Simulation summary

Within r2SCAN, Sc3RhGa2 intermetallic [P4/mmm] is found to have a conventional cell volume of 107.7 Å³ and a number of formula units Z of 1.
Within PBEsol, Fe2As2O7 [C2/m] is found to have a unit cell volume (Z = 2) of 262.5 Å³.